DFT results

Formula  Space group  Functional  Unit cell volume (hexagonal axes) [Å³]  Number of atoms in the cell  Volume per atom [Å³]
Y4Ba3O9  #146  r2SCAN meta-GGA  817.4  48  17.03